Crystal	Symmetry	System	Functional	Néel temperature in the mean-field approximation from a fit to HSE06 energies of magnetic configurations [K]	HSE06 Weiss constant from a fit to ordered spin states [K]	Magnon band width W$_{mag}$ (HSE06 fit to spin configurations) [meV]	Magnon velocity from HSE06 energy mapping [km/s]
LiSr$_3$RuO$_6$	R-3c	transition: Néel	HSE06 fit to orders	59	-56	11	6.7